Computed values

At the r2SCAN meta-GGA level, orthorhombic Zn₂Lu (space group Imma, no. 74) shows a bulk modulus of 82 GPa. At the r2SCAN meta-GGA level, tetragonal SnZn₂Sr₅ (space group I4/mcm, no. 140) shows a bulk modulus of 25 GPa. According to r2SCAN+U, monoclinic Ni₃PtO₈B₂ (space group C2/m, no. 12) has a bulk modulus of 180 GPa. According to r2SCAN meta-GGA, tetragonal PdRuHf₂Sb₂ (space group I-42d, no. 122) has a bulk modulus of 146 GPa. At the SOGGA11 level, tetragonal Ag₂LiSbS₄ (space group I-4, no. 82) shows a bulk modulus of 27 GPa. At the r2SCAN+rVV10 level, rhombohedral ZrIn₃Sc₃Se₈ (space group R-3m, no. 166) shows a bulk modulus of 40 GPa. At the r2SCAN meta-GGA level, BaSF (space group C2/m) shows a bulk modulus of 48 GPa. According to r2SCAN meta-GGA, Pb2(BO3)F (space group P63/m) has a bulk modulus of 33 GPa.